First-principles data

With r²SCAN+rVV10, we obtain for CuGeO3 (C2/m) a unit cell volume (20 atoms) of 223.8 Å³.
With r2SCAN, we obtain for Mn7PtN2 (P4/mmm) a unit cell volume of 126.3 Å³ and a number of formula units Z of 1.
With rev-vdW-DF2, we obtain for InBN2 (P-6m2) a unit-cell volume (Z = 1) of 67.47 Å³.
Calculations on NdCdSn (I4/mmm) with r2SCAN yield a unit cell volume (12 atoms) of 324.6 Å³ and a volume per atom of 27.05 Å³.
Calculations on rhombohedral SeSn₄Te₃ (R-3m, #166) with PET-OMAD-S (machine-learned potential) yield a unit-cell volume (hexagonal axes) of 713.8 Å³ and a number of formula units Z of 3.
With PET-MAD-S 1.6 (machine-learned potential), we obtain for Na2LiScF6 (Fm-3m) a unit cell volume (Z = 4) of 492.2 Å³ and a volume per atom of 12.31 Å³.
Calculations on InGa3Te2Se2 (P3m1) with PBE+D3(BJ) yield a cell volume of 226.1 Å³ and a number of formula units Z of 1.
Calculations on monoclinic Si₂Te₅ (C2/m, #12) with WC (remark: doubtful: it relaxed to a cell whose proportions differ from the given one's by over 8%) yield a unit cell volume (Z = 2) of 409.9 Å³.